Simulation summary

## CaPbTi2O5S in Amm2
r²SCAN results
unit cell volume: 295.5 Å³
number of atoms in the cell: 20

## Ca2AuBi in Fm-3m
r²SCANh results
unit cell volume: 435.8 Å³
number of formula units Z: 4
volume per atom: 27.24 Å³

## LaScGe in I4/mmm
PET-OMAD-S (machine-learned potential) results
unit cell volume: 297.4 Å³
number of formula units Z: 4

## Ba2ZrTiO6 in P4/mmm
LDA results
unit cell volume: 132.8 Å³
number of formula units Z: 1

## Rh2CuAl3 in Cmmm
r²SCAN results
unit cell volume: 158.2 Å³
number of atoms in the cell: 12

## C1b MgAgAs
HSEsol results
unit cell volume: 235.4 Å³
number of atoms in the cell: 12

## MgHgS2 in R-3m
PBEsol results
unit cell volume (hexagonal axes): 286.4 Å³
number of formula units Z: 3
volume per atom: 23.87 Å³

## Cs2LiGaHF5 in Cm
PET-MAD-S 1.6 (machine-learned potential) results
unit cell volume: 338.7 Å³
number of atoms in the cell: 20